Computed values

Formula; Space group; Theory; Remark; Result
RbVCl3; P63/mmc; LDA (VWN); other calculations of this phase find no net moment; magnetic moment 2.40 μB/formula unit
Ba2PtCu; Amm2; r2SCAN; -; total magnetic moment per formula unit 0.00 μB
monoclinic NaTaTe₂; P2₁/m; r2SCAN+rVV10; -; net moment 0.00 μB/formula unit
tetragonal CoCu₈; I4/mmm; LDA; other calculations of this phase find no net moment; net moment 0.94 μB/formula unit
rhombohedral La(SO₄)Br; R3m; r2SCAN+D3; -; magnetic moment 0.00 μB/formula unit
tetragonal InAlBi₂; I4̄2d; r2SCAN+rVV10; -; magnetic moment 0.00 μB per formula unit
tetragonal SrLaSi₄; I4̄m2; r2SCAN; -; total spin moment 0.00 μB per formula unit
cubic Cs₂NaMnF₆; Fm3̄m; PBEsol; another spin order may be lower; net magnetic moment 4.0 μB/formula unit
trigonal Mg₁₁Bi₈; P3m1; PBE; -; total magnetic moment 0.00 μB per formula unit
trigonal MoVS₄; P3̄m1; optB86b-vdW; another spin order may be lower; net magnetic moment 0.69 μB per formula unit
hexagonal CeAuSn; P6₃mc; RPBE; other calculations of this phase find no net moment; total magnetic moment 0.99 μB per formula unit
Pt5Hf4SnS20; P2/m; r2SCAN+rVV10; -; total spin moment per formula unit 0.00 μB